Computed values

## Sr₄SbS₂ in Cmcm
r2SCAN+rVV10 results
5s-projected electron count per Sb site in the occupied bands: 1.8
DOS-weighted average of E − E_VBM over occupied Sb 5s states: -8.68 eV
5p-projected electron count per Sb site in the occupied bands: 4.9
DOS-weighted average of E − E_VBM over occupied Sb 5p states: -1.82 eV
3p-projected electron count per S site in the occupied bands: 5.4
DOS-weighted average of E − E_VBM over occupied S 3p states: -3.81 eV

## ZrNiRhAu in Pmmm
DFT (r2SCAN) results
mean atomic volume: 15 Å3/atom

## MgIrAgIn in F-43m
DFT (r2SCAN) results
mean atomic volume: 17 Å3/atom

## AsS₂ in P2₁
r2SCAN+rVV10 results
max. phonon frequency: 493 1/cm
phonon band center: 214 1/cm
equivalent Debye temperature for the first phonon frequency moment: 411 K
width of the widest forbidden frequency range between phonon bands: 85 1/cm
phonon zero-point energy EZP: 39.9 meV per atom
specific heat at constant volume at 298 K: 0.482 J g⁻¹ K⁻¹

## Ba₂Pd₆ZnIn in R-3
DFT (r2SCAN) results
450 nm reflectance: 48 %
550 nm reflectance: 48 %
633 nm reflectance: 50 %
650 nm reflectance: 51 %

## Sc₂TiZnN in P2/m, gallium at the zinc position, site fraction 1/6
MACE-MPA-0 (machine-learned potential) results
substitution energy E_sub: -0.9 eV

## breyite (monocalcium silicate) in P-1, neutral vacancy on the calcium sublattice, Ca-rich chemical potentials, position 2i, (x, y, z) = (0.41, 0.77, 0.35)
DFT (r2SCAN) results
change in net magnetisation: 0.0 μ_B

## CaIr₂Ge₄ in Pnma, Mössbauer signal from 193Ir nuclei
DFT (r2SCAN) results
mean isomer shift δ with respect to metallic iridium: 0.28 mm/s

## Ta₆MnSn₂ in P-62m
DFT (r2SCAN) results
average imaginary part of the interband relative permittivity (800–2500 nm): 39

## CoPSe in P213, (001) surface, 11.0 Å film
hybrid DFT (HSE06) results
CBM depth below vacuum: 4.5 eV

## Sc₄AuGa₃ in Pmm2
DFT (r2SCAN) results
remark: metallic, and in good metals electrons carry most of the heat
ratio of bulk to shear moduli (K/G): 2.16
speed of longitudinal sound waves: 4.75 km/s
S-wave velocity VS: 2.54 km/s
mean sound speed: 2.84 km/s
TD: 313 K
κ_min: 0.75 W m⁻¹ K⁻¹

## Rb₅Fe₃O₆ in I-42d
r2SCAN+U results
magnetic moment per atom: 0.2 μB per atom